Computed values

Zn16O15Se (Cm) | r2SCAN, harmonic | upper edge divided by lower edge of the lowest-frequency gap in the r2SCAN phonon spectrum (set to 1 without a gap) 1.39 | zero-point energy EZP from r2SCAN phonons 56.4 meV/atom | r²SCAN-calculated S_vib at 298 K 736 J/(mol K)